Calculated properties

Formula, Symmetry, Case, Functional, Remark, Result
MgZrAs2Se6, Pm, -, r2SCAN+rVV10, -, volumetric mass density 5.07 g/cc; formation energy with respect to competing phases 49 meV/atom; atomization energy per atom 3.80 eV per atom
LaSe2 (lanthanum selenide), Immm, "(010) biaxial strain, ε = +2.25%", r²SCAN, -, lowest optical phonon frequency at Γ (imaginary shown as negative) -48.55 1/cm; ⟨ε∞⟩ 6.405; direction-averaged n(0) 2.531
Ta2Si (tantalum silicide), Pnma, -, r²SCAN, -, Vzz at the Si nucleus -2.24 ×10²¹ V/m²; electric field gradient asymmetry η at the silicon nucleus 0.81
CdZn(CO3)2, R-3, -, HSE, -, calculated smallest valence-to-conduction band separation at the same k-point 6.12 eV; calculated band-gap energy (incl. SOC) 5.30 eV
intermetallic SrMg5Cu2, Immm, -, r²SCAN, -, absorption cross section per unit volume of a small sphere in water from 400 to 700 nm 21 μm²/μm³; absorption cross section per unit volume of a small sphere in water from 700 to 1350 nm 3.1 μm²/μm³
"interface between TiSi2 and Si(001), with Te segregation", -, -, r2SCAN with HSE06 band edges, this method failed its lab check, Schottky barrier to the conduction band 0.32 eV; Schottky barrier to the valence band 0.80 eV
Nb2Fe3Ge (niobium iron germanide), P63/mmc, -, r²SCAN, -, shear modulus 92.5 GPa; elastic modulus (E) 236 GPa; Poisson's ratio ν 0.28; volumetric mass density 8.50 g/cc; bulk modulus (K) 173 GPa; universal anisotropy 0.25
(110)-oriented ordered Mg0.75Zn0.25Te surface, P-43m, -, r2SCAN+rVV10, -, surface ionization potential (semilocal DFT) 5.95 eV; surface semi-local DFT electron affinity (EA) 3.55 eV
CuGdSrTeS2, Cmcm, -, r2SCAN+rVV10, -, net spin moment 0.00 μB per atom
ordered Mg0.5Hg0.5O, R-3m, "missing Mg atom (v_Mg), assuming phase equilibrium with the bulk decomposition products", r2SCAN with HSE06 band edges, further charges may be stable, formation energy in the -1 charge state with the Fermi level at the valence band maximum 6.11 eV; formation energy in the -2 charge state with the Fermi level at the valence band maximum 7.74 eV
AmNa2AtO6, R-3, -, r²SCAN, -, energy above hull (E_hull) 46 meV/atom; volumetric mass density 7.07 g/cc; ΔEf with SOC -1.624 eV per atom
SrLaN4, C2, -, r²SCAN, -, bulk elastic modulus 86 GPa
Fe4O5, Cmcm, -, r2SCAN+U and HSE06, -, total (electronic + ionic) dielectric constant 23.2
Ba3Zn3TeO14P2, P321, at T = 300 K, r²SCAN, -, 50% thermal conductivity accumulation frequency at 100 nm grain size 43 1/cm; 90% thermal conductivity accumulation frequency at 100 nm grain size 221 1/cm
ZrI4 (zirconium iodide), C2/c, -, r2SCAN shifted to the HSE06 gap + spin-orbit coupling, -, calculated E_onset − Eg 0.18 eV; optical absorption edge at 10 μm⁻¹ (direct transitions only) 2.69 eV; optical absorption coefficient for vertical transitions at a wavelength of 589 nm 0.00 per μm; ideal PCE at 0.5 μm absorber thickness (direct transitions only) 12.7 %
BaReH9 (barium rhenium hydride), P63/mmc, holes, r2SCAN + spin-orbit coupling, -, maximum power factor per unit relaxation time (PF/τ) at 600 K 15 ×10¹⁰ W/(m K² s); maximum power factor per unit relaxation time (PF/τ) at 900 K 24 ×10¹⁰ W/(m K² s)
cubic Laves phase Al2Lu, Fd-3m, -, r²SCAN, -, phonon cutoff energy 53 meV
Cu2WTe4 (copper tungsten telluride), P-42m, -, HSE, -, calculated bandgap energy 0.83 eV
Ca3Mg2Pd4, C2/m, -, r²SCAN, -, shear modulus 23.6 GPa; elastic modulus (E) 62.1 GPa; Poisson's ratio ν 0.32; volumetric mass density 4.95 g/cc; bulk modulus (K) 55.8 GPa; universal anisotropy 0.14
Ag2InGaTe4, I-4, "In on Ag's site, site 2a at 0 0 0, in the growth that favours it most", r2SCAN+rVV10 with HSE06 band edges, -, ΔHf (EF = E_VBM + Eg/2) 0.89 eV
zinc-blende AlP, -, interstitial Al (Al_i), r2SCAN with HSE06 band edges, -, number of unpaired electrons in the +3 charge state 0.00; number of unpaired electrons in the +2 charge state 1; number of unpaired electrons in the +1 charge state 0.00
LuGaF6, Fm-3m, -, r²SCAN, -, Ga 4p orbital occupancy per atom 0.5; centre of gravity of the occupied Ga 4p states with respect to the top of the valence band -3.68 eV; F 2p orbital occupancy per atom 5.6; centre of gravity of the occupied F 2p states with respect to the top of the valence band -2.03 eV
TiTaAlC (titanium tantalum aluminum carbide), P-3m1, -, r²SCAN, -, colour parameter L* 72; redness (a*) 5; CIE b* 0.00; C*ab 5
CmBr3, Cmcm, -, r2SCAN+rVV10, -, hole density-of-states effective mass 1.7 m_e; effective valence band density of states (300 K) 5.8e+19 cm⁻³; E(VB) − E(VB−1) in the spin channel of the valence-band maximum 0.20 eV